Computed values

compound & symmetry & system & theory & remark & result \\
\hline
CrFeMg$_{14}$O$_{16}$ & Pmmm & - & r²SCAN+U & has imaginary modes; without LO-TO splitting & ω$_{max}$(Γ) 642 cm-1 \\
Hf2ZrFeCu2Al3 & Amm2 & - & DFT (r2SCAN) & - & E$_{form}$ -0.39 eV/atom \\
LuYGe$_2$ & Pmma & m/n superlattice, m = 1, n = 1 & DFT (LDA) & - & DOS near E$_F$ (about ±0.4 eV) 0.500 states/eV per atom \\
CoV$_{15}$ & Cmmm & $\mathrm{v_{V}}$[0] center (site 2 of 7), in the cobalt-rich limit, using a cell of 32 atoms & PET-OMat-S (machine-learned potential) & - & E$_f$ 2.63 eV \\
TiHfBa$_2$O$_6$ & P4mm & $\mathrm{V_{Ba}}$ center & r²SCAN with HSE06 band edges & - & number of unpaired electrons (q = +2) 0.00; number of unpaired electrons (q = +1) 1; number of unpaired electrons (q = 0) 0.00; number of unpaired electrons (q = -2) 0.00 \\
BiSc$_2$Sb & R$\bar{3}$m & - & DFT (r2SCAN) & - & V/N 26.3 Å^3/atom \\
Mn$_5$LaP$_3$ & Cmcm & - & DFT (r2SCAN) & - & Fermi-level DOS projected onto La 5d orbitals (per eV per La atom) 0.45; Fermi-level DOS projected onto La 4f orbitals (per eV per La atom) 0.088; Fermi-level DOS projected onto Mn 3d orbitals (per eV per Mn atom) 0.49; Fermi-level DOS projected onto P 3p orbitals (per eV per P atom) 0.11 \\
Im-3m Mo(110) on Im-3m Fe(110), fit 4 & - & - & r²SCAN+rVV10 & - & ideal work of separation 5.13 J m⁻²; minimum atom–atom distance between film and substrate 2.45 Å; work function of Mo minus that of Fe -0.0803 eV \\
GaCuTiSc & P4mm & - & HSE12 & - & lowest Γ-point phonon frequency excluding acoustic modes (imaginary reported as negative) 132.0 cm-1 \\
rhombohedral BiAgSe$_2$ & R$\bar{3}$m & - & DFT (r2SCAN) & has imaginary modes & phonon ω$_{min}$ (imaginary modes negative) -29 cm-1; upper limit of the phonon spectrum 169 cm-1; highest LO phonon frequency at Γ 160 cm-1 \\
Mo$_4$Te$_5$Se$_3$ & Pm & - & r²SCAN+rVV10 & - & V/N 24.3 Å^3/atom \\
C$_{20}$H$_{18}$Cl$_4$N$_8$Pd$_2$ & P$\bar{1}$ & - & hybrid DFT (HSE06) & - & computed band gap E$_g$ 3.89 eV \\
AuRbBr$_3$ & C2/m & - & r²SCAN + spin-orbit coupling & The undoped crystal's own electrons and holes change the coefficient by 10 μV/K or more up to 10¹⁹ per cm³ at 600 K and up to 10²⁰ at 900 K, and the second set's often at heavier doping and lower temperature too. Those values, of which some even have their sign reversed, hang on the gap, and on giving electrons and holes the same relaxation time. r2SCAN usually makes a gap too narrow. HSE06 gives these bands a gap of 0.76 eV & undoped Seebeck coefficient at 300 K -208 μV/K; undoped Seebeck coefficient at 600 K -107 μV/K; undoped Seebeck coefficient at 900 K -77 μV/K \\
glassy Sb$_{35}$Te$_{27}$Se$_{38}$ & - & - & r²SCAN+rVV10 & a learned potential made the glass & mass per unit volume 5.51 g/cm3 \\
RhLi$_4$H$_4$ & I4/m & - & DFT (r2SCAN) & - & product of resistivity and electron mean free path along the least favourable axis 25.2 ×10⁻¹⁶ Ω m² \\
Heusler SnNi$_2$Lu & - & - & DFT (r2SCAN) & - & elastic stiffness constant C$_{11}$ 188 GPa; elastic stiffness constant C$_{12}$ 105 GPa; elastic stiffness constant C$_{44}$ 49.4 GPa \\
Ge$_2$B$_2$O$_5$ & P1 & - & DFT (r2SCAN) & - & effective e$_{33}$ along the optimum direction 0.60 C m⁻²; maximum d$_{33}$ over all directions 10.9 pC/N; largest shear component of the piezoelectric strain tensor 19.9 pC/N; magnitude of the hydrostatic piezoelectric strain constant 7.1 pC/N; longitudinal piezoelectric g constant maximised over direction 104 mV m/N; max. coupling kt² 4.2 % \\
HgAsP & R3m & - & DFT (r2SCAN) & - & lowest Γ-point phonon frequency excluding acoustic modes (imaginary reported as negative) 17.46 cm-1 \\
perovskite ScSmO$_3$ & - & - & DFT (r2SCAN) & - & Sc-site V$_{zz}$ -1.01 ×10²¹ V/m²; EFG asymmetry parameter η at the Sc site 0.81; modulus of the scandium nuclear quadrupole coupling e²Qq/h 5.38 MHz; highest-frequency Sc NQR line 1.07 MHz \\
Cs2MoBr5I & I4mm & -2.25% biaxial strain in the (001) plane & AM05 & - & net magnetization 0.22 Bohr magnetons per atom \\
LaCuSn & P63mc & - & PET-MAD-S 1.6 (machine-learned potential) & doubtful: it relaxed to a cell whose proportions differ from the given one's by over 8% & E$_{form}$ -0.67 eV/atom \\
V$_3$TiO$_8$ & P1 & $\mathrm{Ta_{V}}$ center (site 1 of 3), sublattice concentration 1/9 & DFT-PBEsol & doubtful: it relaxed to a cell whose proportions differ from the given one's by over 8% & substitutional energy -1.59 eV \\
Ir$_2$RuSc$_3$ & P$\bar{3}$m1 & - & DFT (r2SCAN) & - & shear modulus μ 83.5 GPa; E 216 GPa; Poisson's ratio 0.29; theoretical density 10.5 g/cm3; B 172 GPa; universal anisotropy index (5G_V/G$_R$ + K$_V$/K$_R$ − 6) 0.03 \\
NiK$_2$As$_2$ & Cmcm & p-type transport & r²SCAN + spin-orbit coupling & The undoped crystal's own electrons and holes change the coefficient by 10 μV/K or more up to 10¹⁸ per cm³ at 300 K, up to 10²⁰ at 600 K and up to 10²⁰ at 900 K, and the second set's often at heavier doping and lower temperature too. Those values, of which some even have their sign reversed, hang on the gap, and on giving electrons and holes the same relaxation time. r2SCAN usually makes a gap too narrow. HSE06 gives these bands a gap of 1.41 eV & Seebeck coefficient α for a doping density of 1e+18/cm³ at 300 K 529 μV/K; Seebeck coefficient α for a doping density of 1e+19/cm³ at 300 K 490 μV/K; Seebeck coefficient α for a doping density of 1e+20/cm³ at 300 K 292 μV/K; Seebeck coefficient α for a doping density of 1e+21/cm³ at 300 K 77 μV/K \\